compound  space group  theory  C_abs/V of a small sphere in water (400–700 nm) [μm²/μm³]  C_abs/V of a small sphere in water (700–1350 nm) [μm²/μm³]
Sn2Mg4La  P42/mnm, No. 136  r2SCAN meta-GGA  15  5.3